First-principles data

At the r2SCAN meta-GGA level, Si (001) with a NiSi$_{2}$ overlayer, with segregated Pt shows an interface energy per unit area of 0.17 J/m2.
At the r2SCAN+rVV10 level, AgCuZnSiTe4 (space group I-4) shows an average second-order on-site IFC of Ag atoms of 67 N/m, an average second-order on-site IFC of Cu atoms of 75 N/m, an average second-order on-site IFC of Zn atoms of 72 N/m, an average second-order on-site IFC of Si atoms of 165 N/m and an average second-order on-site IFC of Te atoms of 128 N/m.
According to DFT (PBEsol), LiGaS2 (space group P-4m2) has a minimum optical phonon frequency ω$_{min}$ at the Γ point (imaginary modes negative) of 115.2 cm-1, a mean electronic dielectric constant ε$_{∞}$ of 5.071, a long-wavelength index of refraction (isotropic average) of 2.252 and an extraordinary minus ordinary refractive index of -0.144.
According to r2SCAN meta-GGA, Ba$_{6}$AgAu$_{2}$N (space group R3) has a number of electrons in occupied 5p states per Ba atom of 6.0, a band center ε_5p − E$_{F}$ of occupied Ba states of -14.28 eV, a number of electrons in occupied 4d states per Ag atom of 9.9, a band center ε_4d − E$_{F}$ of occupied Ag states of -4.95 eV, a number of electrons in occupied 5d states per Au atom of 9.8 and a band center ε_5d − E$_{F}$ of occupied Au states of -4.75 eV.
According to DFT (PBEsol), V4GaGe (space group P4/mmm) has a power reflection coefficient at 589 nm of 51.85 %, an optical constant n at 589 nm of 3.990, an optical constant n at 193 nm of 1.659 and an optical constant k at λ = 193 nm of 2.411.
At the HSE06 hybrid DFT level, K$_{3}$Pu$_{2}$ZrSe$_{6}$ (space group C2/m) shows a calculated bandgap of 0.1 eV.
According to PET-MAD-S 1.6 (machine-learned potential), In$_{4}$Al$_{4}$PAs$_{7}$ (space group R3m) has a volume of 25 Å3/atom.
At the r2SCAN meta-GGA level, ScZr2TiBi2 (space group I4mm) (remark: metallic, and in good metals electrons carry most of the heat) shows a bulk-to-shear modulus ratio of 2.91, a longitudinal sound velocity of 3.62 km s⁻¹, a shear wave velocity of 1.76 km s⁻¹, an average speed of sound of 1.97 km s⁻¹, a Debye temperature of 204 K and a κ$_{min}$ of 0.48 W/(m K).